DFT results

compound  space group  method  superconducting temperature by isotropic Eliashberg theory in r2SCAN, with any correction for spin-orbit coupling [K]
Zr2B3  Cmcm  isotropic Eliashberg theory in r²SCAN  0.0